Computed values

| formula | symmetry | system | theory | remark | result |
|---|---|---|---|---|---|
| NaW2O6 | I4mm | - | r²SCAN+U | - | crystallographic density Dx 6.68 g/cm^3; E_compound − E_competing phases 78 meV atom⁻¹; electronic density of states at the Fermi level N(EF) 0.08 per eV per atom |
| RbN2 | I4/mmm | - | DFT-PBEsol | - | lowest zone-center optical phonon frequency (negative if imaginary) 165.1 1/cm |
| TlBiS2 | #166 | - | DFT-PBE | - | crystallographic density Dx 7.11 g/cm^3; E_compound − E_competing phases -33 meV atom⁻¹; E_coh per atom 3.09 eV atom⁻¹ |
| Ba4Bi5Te3 | #123 | - | DFT-r2SCAN | - | enthalpy of formation -1.09 eV atom⁻¹ |
| LaRhSi | #198 | - | DFT-r2SCAN | - | enthalpy of formation -1.05 eV atom⁻¹ |
| α-PtO2 | #164 | nanosheet, 3-layer-thick film | PET-MAD-S 1.6+D3(BJ) (machine-learned potential) | - | cleavage energy Ecl 0.45 J/m² |
| Ruddlesden–Popper Cs2SnI4 | - | - | DFT-HSE06 | - | computed minimum vertical gap between the valence and conduction bands 1.17 eV |
| LuAl3 | #221 | keeping the ScAl3 lattice | DFT-PBE | - | density of states within about 0.2 eV of the Fermi energy 0.297 states/eV per atom; mean Fermi velocity ⟨vF⟩ 8.062 10⁵ m/s |
| CuIn2 | #140 | keeping the AgIn2 lattice | MACE-MPA-0 (machine-learned potential) | - | lowest zone-center optical phonon frequency (negative if imaginary) 34.18 1/cm |
| MgCdS2 | #115 | biaxially strained by +1% in the (001) plane | PET-OMAD-S (machine-learned potential) | - | strain-induced change in total energy 0.664 meV atom⁻¹; direction-averaged in-plane stress σip (positive for tension) 0.443 GPa |
| A15 Ta3Sb | - | - | DFT-PBEsol | without LO-TO splitting | highest-frequency Γ mode without LO–TO splitting 219 1/cm |
| Li3LuI6 | #5 | tellurium-for-iodine substitution | r²SCAN+rVV10 | - | full width at half maximum (FWHM) of the emission band at room temperature 0.51 eV; Huang–Rhys parameter S of the defect center 40.0 |
| RuNi | #123 | - | DFT-r2SCAN | - | ab-plane electron-phonon resistivity at 300 K 10.45 uOhm cm; 300 K lattice-scattering resistivity along c 11.20 uOhm cm; λe-ph 0.530; electronic mean free path at T = 300 K 4.673 nm |
| ScTiGa2O6 | R3 | on the lattice of ScAlGa2O6 | DFT-PBEsol | - | density of states within about 0.2 eV of the Fermi energy 0.482 states/eV per atom; spin polarisation near the Fermi level 99.77 %; max. atomic spin moment ms 0.804 Bohr magnetons |
| FeTlAs | P4/nmm | - | r²SCAN+rVV10 | - | enthalpy of formation -0.06 eV atom⁻¹ |
| Ti2Nb2CuGe | #22 | - | DFT-PBEsol | - | mean atomic volume 15.8 Å3/atom |